formula, space group, functional, valence-band separation E_v1 − E_v2 [eV]
clinobarylite (BaBe2O7Si2), -, DFT-r2SCAN, 0.00
perovskite SrHfS3, Pnma, DFT-r2SCAN, 0.03
triclinic C17H16N2O4S, P-1, r2SCAN+rVV10, 0.12
monoclinic Ba2PbSe4Sr, P2/m, r2SCAN+rVV10, 0.38
monoclinic Br6CuKTi, C2, r2SCAN+rVV10, 0.03
RbYZnS3, Cmcm, r2SCAN+rVV10, 0.00
rhombohedral KO12P3Sn4, R3c, DFT-r2SCAN, 0.00
tetragonal K3O8V, I-42m, DFT-r2SCAN, 0.16
Sb(SO4)F3, P212121, r2SCAN+rVV10, 0.00
tetragonal BGaNa2S4, I-4, DFT-r2SCAN, 0.62
monoclinic CsGeSbTe3, P21/m, r2SCAN+rVV10, 0.27
trigonal Br6ITa3Te, P3m1, r2SCAN+rVV10, 0.00